Computed values

According to r2SCAN, the (10-12) facet of trigonal LaInWO6 in P-31c (top layer O, then 2 O, from the bulk band edges) has a CBM depth below vacuum of 4.04 eV.
At the PET-MAD-S 1.6 (machine-learned potential) level, trigonal ordered Cs0.5Na0.5AgSe in P-3m1 shows a lowest zone-centre optic mode frequency (negative when imaginary) of 45.12 1/cm.
According to PBEsol, the (110) facet of tetragonal Ru4AuAl5 in P4/mmm (6.4-Å-thick slab) has a surface energy per unit area of 2.13 J m-2.
According to r2SCAN, La2Rh5Cu2Sb in P4/mbm has a formation energy per atom of -0.54 eV/atom.
At the r2SCAN shifted to the HSE06 gap with spin–orbit coupling level, monoclinic Ra2SrUO6 in P21/c shows a refractive index extrapolated to infinite wavelength of 1.93, an optical dielectric constant of 3.73, a real part of the complex refractive index at 589 nm of 1.97, a long-wavelength refractive-index anisotropy of 0.010, an optical birefringence at 589 nm of 0.011 and an Abbe's number of 37.
At the r2SCAN level, orthorhombic NbCoRhIr in Pmmm shows a net magnetization of 0.00 μB/atom.
At the r2SCAN level, trigonal BiZrNbO6 in P-31c shows an average volume of bismuth atoms by Bader partitioning of 18.0 Å³, an average volume of zirconium atoms by Bader partitioning of 10.1 Å³, an average volume of niobium atoms by Bader partitioning of 9.0 Å³ and an average volume of oxygen atoms by Bader partitioning of 14.5 Å³.
At the r2SCAN with HSE06 band edges level, Ge vacancy in Zn2GeSiN4 in I-4 (in equilibrium with the phases into which the crystal would decompose) (remark: further charges may be stable) shows a formation energy E_f of the defect with charge +4 for a Fermi level at the top of the valence band of 3.08 eV, a formation energy E_f of the defect with charge +3 for a Fermi level at the top of the valence band of 3.77 eV, a formation energy E_f of the defect with charge +2 for a Fermi level at the top of the valence band of 4.77 eV, a formation energy E_f of the defect with charge +1 for a Fermi level at the top of the valence band of 6.56 eV, a formation energy E_f of the defect with charge 0 for a Fermi level at the top of the valence band of 8.02 eV and a formation energy E_f of the defect with charge -1 for a Fermi level at the top of the valence band of 9.91 eV.
At the r2SCAN+U level, monoclinic Sr2CoScO5 in P21 shows a pressure coefficient of the band gap dE_g/dP of 7.4 meV/GPa, a calculated V(dE_g/dV) of -0.56 eV, a logarithmic volume derivative of the magnetic moment of 0.04 and a bulk modulus of 74.9 GPa.
According to a dielectric-dependent hybrid with spin–orbit coupling, the β-AlGaO3/β-Ga1.5Al0.5O3 heterojunction grown on β-Al0.25Ga1.75O3(−201) has a barrier height for electrons going from β-AlGaO3 to β-Ga1.5Al0.5O3 of -0.497 eV, a calculated energy gap of β-AlGaO3 of 6.143 eV and a calculated energy gap of β-Ga1.5Al0.5O3 of 5.489 eV.
According to r2SCAN, tetragonal La2MgPt4Sb3 in P-4m2 has a lanthanum 5d occupation number per atom of 2.2, an occupied La 5d band centre relative to EF of -2.55 eV, a lanthanum 4f occupation number per atom of 0.2, an occupied La 4f band centre relative to EF of -1.97 eV, a platinum 5d occupation number per atom of 9.2 and an occupied Pt 5d band centre relative to EF of -3.59 eV.
At the r2SCAN level, triclinic Ba2Co2Ge2C in P-1 (remark: metallic, and in good metals electrons carry most of the heat) shows a ratio of bulk to shear moduli (K/G) of 1.96, a longitudinal speed of sound of 3.90 km/s, a vt of 2.15 km/s, a mean acoustic wave velocity of 2.40 km/s, a Debye temperature θD of 256 K and a minimum phonon thermal conductivity of 0.59 W/m-K.